DFT results

With DD-RSH-CAM with spin-orbit coupling, we obtain for AuTlBr₄ in I4/mcm, No. 140 a calculated lowest direct band-to-band transition energy minus band gap in DD-RSH-CAM of 0.04 eV.
With DD-RSH-CAM, we obtain for B2C in P4/mbm a calculated lowest direct band-to-band transition energy minus band gap in DD-RSH-CAM of 0.09 eV.
Calculations on Ga₄P₄Se₃S₁₃ in P1, No. 1 with DD-RSH-CAM with spin-orbit coupling yield a calculated lowest direct band-to-band transition energy minus band gap in DD-RSH-CAM of 0.08 eV.
With DD-RSH-CAM with spin-orbit coupling, we obtain for InS₂H in Pmn2₁, No. 31 a calculated lowest direct band-to-band transition energy minus band gap in DD-RSH-CAM of 0.07 eV.
With DD-RSH-CAM with spin-orbit coupling, we obtain for zinc-blende CdTe in F-43m a calculated lowest direct band-to-band transition energy minus band gap in DD-RSH-CAM of 0.00 eV.
Calculations on Tl2Hg3SeS3 in Cc with DD-RSH-CAM with spin-orbit coupling yield a calculated lowest direct band-to-band transition energy minus band gap in DD-RSH-CAM of 0.05 eV.
With DD-RSH-CAM with spin-orbit coupling, we obtain for dolomite-type MgCdC₂O₆ a calculated lowest direct band-to-band transition energy minus band gap in DD-RSH-CAM of 0.72 eV.
With DD-RSH-CAM, we obtain for beryllium carbonate in P4₁22, No. 91 a calculated lowest direct band-to-band transition energy minus band gap in DD-RSH-CAM of 0.35 eV.